DFT results

When ordered InSe0.75S0.25 (space group P63mc) is calculated with perturbation theory (r2SCAN), the ion-clamped dielectric constant passed to AMSET is 6.9.